Calculated properties

crystal  symmetry  case  theory  remark  result
Li<sub>3</sub>OBr antiperovskite  -  -  r²SCAN  -  crystal density 3.14 g/cm^3; E<sub>hull</sub> (compound itself excluded from the hull) 40 meV/atom; E<sub>coh</sub> per atom 3.63 eV per atom
Cu<sub>2</sub>MgSiSe<sub>3</sub>S  Cm  -  r²SCAN  -  B/G 2.52; speed of sound (longitudinal) 4.91 km/s; shear-wave speed c<sub>s</sub> 2.50 km/s; mean acoustic wave velocity 2.80 km/s; θ<sub>Debye</sub> 302 K; minimum lattice thermal conductivity 0.72 W m-1 K-1
RuRhPtAl3  Amm2  -3% biaxial strain in the (001) plane  AM05  -  calculated band gap 0.0 eV
ordered Hf<sub>1.5</sub>Ti<sub>0.5</sub>Pb  Fmm2  -  OFR2  -  near-Fermi-level density of states (DOS, window half-width ≈ 0.2 eV) 0.438 states/eV per atom
K<sub>2</sub>Sn(NH<sub>2</sub>)<sub>6</sub> (0001)  R-3  terminated by K over 3 H  r²SCAN  -  position of filled surface states above the valence band edge 0.17 eV; mean tensile surface stress (τ<sub>11</sub> + τ<sub>22</sub>)/2 -0.3 N/m
Y<sub>2</sub>RhCuAl<sub>4</sub>  Amm2  -  r²SCAN  -  shortest Cu–Al bond length 2.50 Å; shortest Rh–Al bond length 2.54 Å; shortest Y–Rh bond length 2.86 Å; shortest Y–Cu bond length 2.89 Å
β-Al0.75Ga1.25O3/β-Al0.5In0.25Ga1.25O3 on β-Al0.5In0.25Ga1.25O3(−201)  -  -  a dielectric-dependent hybrid with spin–orbit coupling  -  CBO (second layer − the first layer) -0.243 eV; calculated band gap E<sub>g</sub> of the first layer 5.618 eV; calculated band gap E<sub>g</sub> of the second layer 5.127 eV
zinc-blende SiC  -  B replacing C complexed with B replacing C  HSE  -  pair binding energy for p-type limit, E<sub>F</sub> = E<sub>v</sub> (positive = bound) 0.81 eV; pair binding energy for E<sub>F</sub> = E<sub>v</sub> + E<sub>g</sub>/2 (positive = bound) 0.16 eV; pair binding energy for n-type limit, E<sub>F</sub> = E<sub>c</sub> (positive = bound) -0.46 eV; pair binding energy for neutral defects (positive = bound) 1.05 eV
Cs<sub>4</sub>TlF<sub>5</sub>  I4  -  r²SCAN  -  E<sub>hull</sub> 12 meV/atom; E<sub>coh</sub> per atom 3.57 eV per atom; crystal density 5.30 g/cm^3; formation energy per atom including spin-orbit coupling -2.638 eV per atom
RuSbAs  P2<sub>1</sub>/c  -  r²SCAN  -  avg. Bader vol. (Ru) 17.0 Å³; avg. Bader vol. (Sb) 21.3 Å³; avg. Bader vol. (As) 19.0 Å³
La<sub>3</sub>AlCrSe<sub>7</sub>  P1  300 K  r2SCAN+rVV10  -  upper cut-off frequency enclosing 50% of the integrated spectral thermal conductivity κ(ω) for 100 nm grains 31 cm⁻¹; upper cut-off frequency enclosing 90% of the integrated spectral thermal conductivity κ(ω) for 100 nm grains 105 cm⁻¹
Ba<sub>4</sub>Mg<sub>2</sub>PdAuSn<sub>4</sub>  Imm2  -  r²SCAN  -  lowest q = 0 optical phonon frequency ν<sub>opt</sub> (minus sign if imaginary) 43.66 cm⁻¹
SeS2  C2  -  r2SCAN and r2SCAN+rVV10  signs depend on the cell's orientation  ionic contribution to the Pockels coefficient r<sub>63</sub> -0.74 pm/V; ionic contribution to the Pockels coefficient r<sub>43</sub> -1.55 pm/V; ionic contribution to the Pockels coefficient r<sub>52</sub> -0.16 pm/V; ionic contribution to the Pockels coefficient r<sub>12</sub> -0.56 pm/V; ionic contribution to the Pockels coefficient r<sub>41</sub> -0.08 pm/V; ionic contribution to the Pockels coefficient r<sub>32</sub> 0.12 pm/V
Ba<sub>8</sub>As<sub>4</sub>Br<sub>3</sub>Cl  R-3m  -  r2SCAN+rVV10  -  abs(C<sub>Q</sub>) for Cl 2.15 MHz; frequency of the uppermost Cl NQR line 1.08 MHz
Sc<sub>4</sub>RuPd<sub>3</sub>  P4/mmm  -  r²SCAN  -  reflectance at 450 nm 33 %; reflectance at 550 nm 44 %; reflectance at 633 nm 55 %; reflectance at 650 nm 56 %
Cu<sub>2</sub>ZnSi<sub>0.125</sub>Sn<sub>0.875</sub>S<sub>4</sub>  Pmn2<sub>1</sub>  randomly mixed alloy  HSE  -  calculated band gap 1.4 eV
Zr<sub>2</sub>TiN<sub>2</sub> (201)  C2/m  -  r2SCAN+rVV10  -  surface energy σ 2.2 J/m2
HfZr<sub>2</sub>TiO<sub>8</sub>  P-42m  under biaxial strain of +1% in the (100) plane, other dimensions fixed  GW (G₀W₀@r2SCAN)  -  calculated band gap 5.3 eV
Sr2Rh3Cu  R-3m  -  r²SCAN  -  elastic modulus c<sub>11</sub> 172 GPa; elastic modulus c<sub>12</sub> 89.1 GPa; elastic modulus c<sub>13</sub> 61.7 GPa; elastic modulus c<sub>33</sub> 142 GPa; elastic modulus c<sub>44</sub> 33.5 GPa; elastic modulus c<sub>14</sub> 4.2 GPa
cubic lanthanum monoselenide (100)/rhombohedral barium titanate (11-20) stack  -  -  r2SCAN+rVV10  this method failed a lab check: work of separation  work of separation W<sub>sep</sub> 1.36 J/m2
half-Heusler ZrPdGe  F-43m  -  GGA-PBEsol  doubtful  ε<sub>∞</sub> (isotropic average) 19.13; long-wavelength refractive index n<sub>∞</sub> averaged over polarisation directions 4.374
Ca3Cu4Sn4  C2/m  -  r²SCAN  -  ε<sub>2</sub>^inter(0.5 eV) 38; ε<sub>2</sub>^inter(0.75 eV) 30; ε<sub>2</sub>^inter(1 eV) 23; ε<sub>2</sub>^inter(1.25 eV) 20; ε<sub>2</sub>^inter(1.5 eV) 16; ε<sub>2</sub>^inter(2 eV) 14
NbNiCu  P-6m2  -  r²SCAN  -  calculated band gap 0.0 eV
CsPb(CO<sub>3</sub>)<sub>2</sub>  C2/c  -  r²SCAN  -  spectral position of the reflectivity minimum 690 nm; dip reflectance 5 %
RhAu<sub>5</sub>Zn<sub>8</sub>  I-4  -  r²SCAN  -  reflectance at 450 nm 73 %; reflectance at 550 nm 76 %; reflectance at 633 nm 77 %; reflectance at 650 nm 76 %
RbMn<sub>2</sub>Ti<sub>2</sub>O<sub>7</sub>  Imm2  -  r2SCAN+U  -  density of electronic states at ε<sub>F</sub> 0.088 per eV per atom
Cd<sub>2</sub>Ge<sub>2</sub>As<sub>3</sub>P  C2  -  an optimally tuned hybrid with spin-orbit coupling  -  calculated band gap 0.7 eV
Ba<sub>3</sub>LaO<sub>4</sub>  C2/m  under biaxial strain of -1.5% in the (001) plane  r²SCAN  -  near-Fermi-level density of states (DOS, window half-width ≈ 0.2 eV) 0.222 states/eV per atom; strain energy 4.511 meV/atom; mean in-plane stress (negative in compression) -2.516 GPa
AcSbO4  P21/c  -  r²SCAN  -  cell volume per atom 16 A^3/atom
Mg4IrPtGe2  P-6m2  -  r²SCAN  -  DOS at the Fermi level (SOC included) 0.16 per eV per atom
ordered GaP<sub>0.8</sub>Sb<sub>0.2</sub>  Cm  neutral native Ga interstitial, 30-site supercell, all Δμ = 0 relative to the elemental phases  DFT-LDA  doubtful: it includes the strain energy of another functional's geometry  defect formation energy 2.7 eV
MgVP2O7  P-1  -  r2SCAN+U  -  total magnetic moment per atom 0.3 μ_B/atom